DFT results

Task: estimate the r²SCAN result for AgLaOTe [#129] (300 K).
Answer: median velocity of phonons carrying heat along the worst-conducting direction 2.0 km s⁻¹ and median lifetime of the phonons responsible for heat conduction along the hardest heat-flow direction 14 ps

Task: estimate the r²SCAN result for Hf3Rh5 [#55].
Answer: resistivity–mean free path product along the worst axis 25.6 ×10⁻¹⁶ Ω m²

Task: estimate the r²SCAN result for Ge2IrSc3 [#62].
Answer: mean Sc Bader volume 11.9 Å³, mean Ir Bader volume 25.6 Å³ and mean Ge Bader volume 27.5 Å³

Q: What does r²SCAN give for Au5Pd6Ta [#65]?
A: The shortest Ta–Pd distance is 2.73 angstrom and the shortest Pd–Au distance is 2.74 angstrom.

Task: estimate the r²SCAN+rVV10 result for Ca4SSe3 [#123] (300 K).
Answer: frequency below which phonons contribute 50% of κ_L 75 cm-1 and frequency below which phonons contribute 90% of κ_L 136 cm-1

Task: estimate the r²SCAN+D3(BJ) result for NbCdI4 [C2/m] (remark: doubtful: the cells may be in different spin or electronic states, so their differences needn't come from the stated change; without LO-TO splitting).
Answer: highest Γ-point phonon frequency 208 cm-1

Q: What does r²SCAN give for As3BrO6Pb2 [#11]?
A: The mean Pb Bader volume is 24.0 Å³, the mean As Bader volume is 18.3 Å³, the mean O Bader volume is 14.6 Å³ and the mean Br Bader volume is 38.2 Å³.

Q: What does r²SCAN give for N2Sc3 [#164]?
A: The shear modulus is 78.7 GPa, the modulus of elasticity is 197 GPa, the Poisson's ratio σ is 0.25, the mass density is 3.82 g/cm3, the K is 129 GPa and the universal anisotropy index A^U is 1.3.

Q: What does GGA-PBEsol give for IrPrPt [#74] (-1% [100] uniaxial strain)?
A: The minimum optical phonon frequency ω_min at the Γ point (imaginary modes negative) is 54.29 cm-1.

Task: estimate the SevenNet-0 (machine-learned potential) result for C4Cr2NbTa [#166].
Answer: compression modulus 239 GPa

Q: What does r²SCAN with HSE06 band edges give for a Tm-on-Pr substitution in orthorhombic BO3Pr?
A: The zero-phonon line for electron capture in charge state +1 is 5.50 eV, the Franck-Condon shift d_FC for capture of an electron by a center of charge +1 is 1.19 eV, the average phonon energy ⟨ħω⟩ for electron trapping at a defect of charge +1 is 74 meV, the classical electron capture barrier ΔE_b (initial charge +1) is 3.88 eV, the vertical emission energy for radiative electron capture by the +1 state is 4.30 eV and the PL band width W(300 K) for electron capture by the +1 state is 0.74 eV.

Q: What does r²SCAN with HSE06 band edges give for a Zr-on-Dy substitution in DyLi3Sb2 [#164] (at the chemical potential limit most favorable to the defect)?
A: The formation energy for E_F in the middle of the band gap is 0.60 eV.